DFT results

NaUO5B (Pbcm, No. 57), (100) facet, Na termination above O / r2SCAN meta-GGA / occupied surface-state energy relative to the VBM 0.16 eV / direction-averaged surface stress (tensile positive) 0.0 N/m